DFT results

evGW+BSE run on Ba1 I5 La1 (space group C2/c) (remark: doubtful) finished: E_b^exc of the direct-exciton ground state = 0.681 eV, BSE refractive index at 589 nm = 2.143